DFT results

- TiVGe (I4/mmm): r2SCAN meta-GGA L* value 78, CIELAB a* 1, colour coordinate b* 0.00, colour coordinate C* (CIELAB) 1
- Ni₆IrPd (P4/mmm): r2SCAN meta-GGA L* value 87, CIELAB a* -1, colour coordinate b* 2, colour coordinate C* (CIELAB) 2
- Rh₂Sn (Pnma): r2SCAN meta-GGA L* value 80, CIELAB a* 2, colour coordinate b* 6, colour coordinate C* (CIELAB) 6
- Ni2RuIr (Cm): r2SCAN meta-GGA L* value 90, CIELAB a* 0.00, colour coordinate b* 3, colour coordinate C* (CIELAB) 3
- Ca2Pd2Ag (Immm): r2SCAN meta-GGA L* value 76, CIELAB a* -3, colour coordinate b* 4, colour coordinate C* (CIELAB) 5
- YAl2 (Fd-3m): r2SCAN meta-GGA L* value 84, CIELAB a* -3, colour coordinate b* 7, colour coordinate C* (CIELAB) 7
- Ca₂Pd₄Zn₅ (Fmmm): r2SCAN meta-GGA L* value 83, CIELAB a* 2, colour coordinate b* 11, colour coordinate C* (CIELAB) 12
- Mo3Rh5 (Cmmm): r2SCAN meta-GGA L* value 87, CIELAB a* 1, colour coordinate b* 0.00, colour coordinate C* (CIELAB) 1